formula & space group & method & remark & result \\
\hline
Cu$_2$ZnSiS$_2$Te$_2$ & #42 & LDA & - & cell volume V (32 atoms) 669.2 Å³; volume per atom 20.91 Å³ \\
LaIn & Pmma & r²SCAN & - & unit cell volume 120.4 Å³; number of atoms in the cell 4 \\
Bi8Te3 & R-3m & r²SCAN & - & unit-cell volume (hexagonal axes) 1194 Å³; number of atoms in the cell 33 \\
AlB2-type yttrium diboride & #191 & LDA & - & unit cell volume (3 atoms) 34.58 Å³ \\
MnZn3 & P-6m2 & GGA-PBEsol & not the ground state & unit-cell volume 52.11 Å³; number of formula units Z 1 \\
Au$_4$Cu$_2$Zn$_3$ & #12 & GGA-PBEsol & - & unit cell volume (Z = 2) 264.5 Å³ \\
Rb$_5$TlC$_2$O$_6$F$_2$ & #6 & GGA-PBEsol & - & volume of the unit cell 295.4 Å³; number of formula units Z 1; volume per atom 18.46 Å³ \\
RhGeSe$_4$ & #12 & r2SCAN+rVV10 & - & unit cell volume 246.6 Å³; number of formula units Z 2 \\